r2SCAN+rVV10 gives SiAsS in P-1 a cell volume V (Z = 2) of 139.4 Å³.
DFT-LDA predicts that CSi2 in I4/mmm has a cell volume V of 93.48 Å³ and a number of atoms in the cell of 6.
rev-vdW-DF2 gives GaB3N4 in Imm2 a cell volume V of 168.0 Å³ and a number of formula units Z of 2.
DFT (r2SCAN) gives Li8Zr2N5 in Imm2 a cell volume V (Z = 2) of 328.2 Å³.
r2SCAN+rVV10 predicts that HfMnN2 in P3m1 has a cell volume V (4 atoms) of 48.60 Å³ and a volume per atom of 12.15 Å³.
PET-OMAD-S (machine-learned potential) gives RuNb3 in Cmcm a cell volume V of 261.7 Å³, a number of formula units Z of 4 and a volume per atom of 16.35 Å³.
r2SCAN+D3(BJ) predicts that Bi2Te3-type In2Te3 in R-3m has a cell volume V (hexagonal axes, 15 atoms) of 462.7 Å³.
MACE-MPA-0 (machine-learned potential) gives Pb2SnTiO6 in P4/mmm a cell volume V of 132.4 Å³ and a number of formula units Z of 1.
PET-OMAD-S (machine-learned potential) gives WPd2 in I4/mmm a cell volume V of 88.98 Å³, a number of formula units Z of 2 and a volume per atom of 14.83 Å³.
DFT (PBE) predicts that AlInMnNi in P4/mmm has a cell volume V (Z = 2) of 116.8 Å³ and a volume per atom of 14.60 Å³.
PET-MAD-S 1.6 (machine-learned potential) predicts that NbSiC2 in P63mc has a cell volume V of 98.40 Å³ and a number of atoms in the cell of 8.
r2SCAN+rVV10 gives La2PbSb2Te3 in Cmcm a cell volume V of 1008 Å³, a number of formula units Z of 4 and a volume per atom of 31.49 Å³.